First-principles data

| Formula | Symmetry | System | Method | Remark | Result |
|---|---|---|---|---|---|
| Ag6SiO4(SO4) | I41/amd | hole carriers | HSE06 with spin–orbit coupling | - | highest power factor over relaxation time (300 K) 4.3 ×10¹⁰ W/(m K² s); highest power factor over relaxation time (600 K) 9.8 ×10¹⁰ W/(m K² s); highest power factor over relaxation time (900 K) 12 ×10¹⁰ W/(m K² s) |
| BiInO3 | R3c | hole carriers | HSE06 with spin–orbit coupling | - | highest power factor over relaxation time (300 K) 30 ×10¹⁰ W/(m K² s); highest power factor over relaxation time (600 K) 40 ×10¹⁰ W/(m K² s); highest power factor over relaxation time (900 K) 39 ×10¹⁰ W/(m K² s) |
| Ag2MgSnSe4 | I-4 | holes | r2SCAN with spin–orbit coupling | The undoped crystal's own electrons and holes change the coefficient by 10 μV/K or more up to 10¹⁹ per cm³ at 900 K, and the second set's often at heavier doping and lower temperature too. Those values hang on the gap, and on giving electrons and holes the same relaxation time. r2SCAN usually makes a gap too narrow. HSE06 gives these bands a gap of 1.27 eV | highest power factor over relaxation time (with a coefficient of at least 100 microvolt per K, 300 K) 8.0 ×10¹⁰ W/(m K² s) |
| RbAlAs2O7 | P-1 | hole carriers | HSE06 with spin–orbit coupling | The holes are so heavy that they may hop rather than move in bands, which the calculation assumes | highest power factor over relaxation time (300 K) 7.6 ×10¹⁰ W/(m K² s); highest power factor over relaxation time (600 K) 8.7 ×10¹⁰ W/(m K² s); highest power factor over relaxation time (900 K) 8.8 ×10¹⁰ W/(m K² s) |